DFT results

| formula | space group | case | method | result |
|---|---|---|---|---|
| orthorhombic BT4 | Pmmn | V_Ti, crystallographic site 4e, x/a = 0.25, y/b = 0.54, z/c = 0.69 | r2SCAN with HSE06 band edges | number of unpaired electrons in the +2 charge state 0.00; number of unpaired electrons in the +1 charge state 1; number of unpaired electrons in the 0 charge state 2; number of unpaired electrons in the -1 charge state 1; number of unpaired electrons in the -2 charge state 0.00; number of unpaired electrons in the -4 charge state 0.00 |
| monoclinic CoSI | C2/m | - | r2SCAN+rVV10 shifted to the HSE06 gap | calculated offset of the absorption onset above the band gap 0.30 eV; E_onset (direct absorption, α = 10/μm) 1.91 eV; direct optical absorption coefficient α at λ = 589 nm 20 per μm; ideal PCE at 0.5 μm absorber thickness (direct transitions only) 22.5 % |
| monoclinic ordered In0.25Ga0.25Al0.5P0.5As0.5 | Cm | - | PBEsol | average volume per atom 22.7 Å³/atom |
| gamma-cupric molybdate | - | - | r2SCAN | energy above the convex hull 16 meV/atom; cohesive energy per atom 5.12 eV per atom; crystal density 4.86 g cm⁻³ |
| tetragonal YTiPt | P4/nmm | - | PET-OMat-S (machine-learned potential) | elastic stiffness coefficient c44 26.14 GPa; Poisson's ratio from the Hill-averaged bulk and shear moduli 0.360; v_L (polycrystal) 4.047 km s⁻¹; S-wave velocity of the polycrystalline material 1.890 km s⁻¹; θ_D from the mean sound velocity 226.9 K |
| monoclinic NaMn3Cl8 | C2/m | - | r2SCAN+U+rVV10 | Pugh ratio (K/G) 1.85; speed of longitudinal sound waves 3.49 km s⁻¹; speed of sound (transverse waves) 1.96 km s⁻¹; mean sound speed 2.18 km s⁻¹; Debye temp. 228 K; minimum lattice thermal conductivity 0.51 W/m·K |
| orthorhombic tetraindium tritelluride | Pnnm | V_Te^×, 4g (0.36, 0.78, 0), tellurium-rich growth | r2SCAN+rVV10 | change in total magnetization 0.0 Bohr magnetons |
| tetragonal Lu2NiO5 | P42/mbc | - | r2SCAN+U | formation energy from the elements -2.67 eV per atom |